Q: What does AMSET without the carriers' screening of phonons (r2SCAN's bands fitted to HSE06's, with spin-orbit coupling) give for Ba$_3$In$_2$P$_4$ (C2/c)?
A: The AMSET-calculated hole mobility μ$_h$ at 600 K is 12 cm²/(V s), the AMSET-calculated p-type power factor maximized over carrier concentration at 600 K is 3.5 μW/(cm K²), the AMSET-predicted Seebeck coefficient α at n$_h$ = 10¹⁹ cm⁻³ and T = 600 K is 328 μV K⁻¹, the maximum p-type thermoelectric figure of merit at 600 K (assumed κ$_L$) is 0.18, the μ$_h$ (AMSET, 600 K, second-best axis) is 7 cm²/(V s) and the hole POP scattering rate at 600 K (undoped crystal) is 217.3 per ps.

Q: What does AMSET without the carriers' screening of phonons (r2SCAN's bands fitted to HSE06's, with spin-orbit coupling) give for Ga$_4$SiSb$_2$Te (I$\bar{4}$2m)?
A: The AMSET-calculated hole mobility μ$_h$ at 600 K is 196 cm²/(V s), the AMSET-calculated p-type power factor maximized over carrier concentration at 600 K is 36.1 μW/(cm K²), the AMSET-predicted Seebeck coefficient α at n$_h$ = 10¹⁹ cm⁻³ and T = 600 K is 317 μV K⁻¹, the maximum p-type thermoelectric figure of merit at 600 K (assumed κ$_L$) is 1.06, the μ$_h$ (AMSET, 600 K, second-best axis) is 201 cm²/(V s) and the hole POP scattering rate at 600 K (undoped crystal) is 21.3 per ps.